DFT results

monoclinic NpS2Br2 (C2/m)
functional: r2SCAN+rVV10
hole density of states mass: 9.5 m_e
effective density of valence states at 300 K: 7.4e+20 per cm³
distance to the next valence band of its spin: 0.03 eV

tetragonal Co5CrAs (P4/mmm)
functional: r2SCAN+SOC
orbital moments (spins along c, Cr): -0.006 μB
orbital moments (spins along a, Cr): 0.001 μB

Ho2CoIn8 (P4/mmm)
functional: r²SCAN
remark: metallic, and in good metals electrons carry most of the heat
bulk over shear modulus: 1.85
longitudinal sound speed: 3.64 km/s
transverse sound speed: 2.04 km/s
mean sound speed: 2.27 km/s
Debye temperature: 239 K
minimum lattice thermal conductivity: 0.54 W/(m K)

hexagonal Y2MgB6 (P6/mmm)
functional: PET-MAD-S 1.6 (machine-learned potential)
shear modulus (Hill average): 116.7 GPa
Young's modulus (Hill average): 272.0 GPa
elastic constant C11: 335.8 GPa
elastic constant C12: 76.66 GPa
elastic constant C13: 40.90 GPa
elastic constant C33: 251.4 GPa

tetragonal Bi4Pd4Zr3 (I-42m)
functional: r²SCAN
rms displacement along one axis at 0 K (Zr): 0.036 Å
rms displacement along one axis at 0 K (Pd): 0.037 Å
rms displacement along one axis at 0 K (Bi): 0.032 Å

NiPdO2 (Pmmm), temperature: 300, mass of: O, mass: 32.0
functional: Boltzmann equation in PET-MAD, on a structure that the potential relaxed and DFT didn't, with O's mass set to 32
share of the lattice thermal conductivity that is tunnelling between modes at 300 K by the Boltzmann equation in a learned potential, with one element's mass changed: 0.12 %
share of the heat-carrying phonons' scattering that is by four-phonon collisions at 300 K by the Boltzmann equation in a learned potential, with one element's mass changed: 4.6 %
free path beyond which half of the heat is carried at 300 K by the Boltzmann equation in a learned potential, with one element's mass changed: 112.1 nm
lattice thermal conductivity along a at 300 K by the Boltzmann equation in a learned potential, with one element's mass changed: 90.52 W/(m K)
lattice thermal conductivity along b at 300 K by the Boltzmann equation in a learned potential, with one element's mass changed: 67.95 W/(m K)
lattice thermal conductivity along c at 300 K by the Boltzmann equation in a learned potential, with one element's mass changed: 66.62 W/(m K)

rhombohedral Hf3Cs3Ge3SbO16 (R3m)
functional: r2SCANh
computed band gap: 5.23 eV

HP3-SiS2
functional: r²SCAN
computed least direct gap: 3.70 eV

rhombohedral YAgSe2O8 (R-3)
functional: r²SCAN
gap slope with pressure: 27.4 meV/GPa
computed gap slope with log volume: -1.02 eV
computed least direct gap slope with log volume: -0.45 eV
hydrostatic bulk modulus: 37.3 GPa

Zr4AuGa (P4/mcc)
functional: r²SCAN
states at Fermi level with spin-orbit coupling: 1.08 per eV per atom

monoclinic Ni2Ru3Rh (Pm)
functional: HSEsol
computed band gap: 0.00 eV

TmAuIn (P-62m)
functional: r²SCAN
unscreened plasma energy of free electrons: 3.60 eV
least unscreened plasma energy over polarisations: 1.84 eV
lowest plasmon: 12.76 eV
plasmonic quality −ε1/ε2 at 633 nm: 0.09
sunlight absorbed by an opaque piece: 42 %
daylight through a 10 nm film: 23 %